Calculated properties

r2SCAN+rVV10 run on As2O3 (space group P21) finished: unit cell volume = 319.0 Å³, number of formula units Z = 4, volume per atom = 15.95 Å³
r2SCAN meta-GGA run on Mg5AgZn2 (space group I4/mcm) finished: unit-cell volume (Z = 4) = 620.8 Å³
HSE03 run on Ti2CuAg3 (space group P-6m2) finished: conventional cell volume (6 atoms) = 97.35 Å³
HSE06 hybrid DFT run on LiYSiO4 (space group P2_1/c) finished: unit cell volume (28 atoms) = 331.0 Å³
DFT (PBEsol) run on Mn8Co10NiPd (space group I4/mmm) finished: cell volume (40 atoms) = 446.2 Å³, volume per atom = 11.15 Å³
optB86b-vdW run on CaLaAuCd (space group F-43m) finished: conventional cell volume (Z = 4) = 421.0 Å³
r2SCAN meta-GGA run on Sr4PtO6 (space group R-3c) finished: unit cell volume (hexagonal axes) = 980.1 Å³, number of formula units Z = 6
r2SCAN meta-GGA run on Zr3Ga2 (space group P4/mbm) finished: unit cell volume = 200.0 Å³, number of atoms in the cell = 10
MACE-MPA-0 (machine-learned potential) run on CSi2 (space group P-3m1) finished: unit cell volume (6 atoms) = 76.10 Å³
r2SCAN meta-GGA run on Na4(O2)3 (space group R3c) finished: volume of the conventional unit cell (hexagonal axes) = 706.8 Å³, number of formula units Z = 6, volume per atom = 11.78 Å³
r2SCAN+D3(BJ)-ATM run on Cd2GeO4 (space group I-42m) finished: unit-cell volume = 223.8 Å³, number of atoms in the cell = 14
DFT-LDA run on NbP (space group P-6m2) finished: unit cell volume = 30.61 Å³, number of formula units Z = 1
r2SCAN+D3(BJ)-ATM run on Ba2BiTaO6 (space group C2/m) finished: conventional cell volume = 313.3 Å³, number of atoms in the cell = 20
DFT-LDA run on Cd2Zn2S3Se (space group P3m1) finished: unit cell volume = 177.1 Å³, number of formula units Z = 1
r2SCAN meta-GGA run on Ti2NbCo4Ge4 (space group Immm) finished: unit cell volume = 297.5 Å³, number of atoms in the cell = 22
r2SCAN meta-GGA run on LiYb2ZnSn2 (space group P-6m2) finished: unit-cell volume = 139.9 Å³, number of formula units Z = 1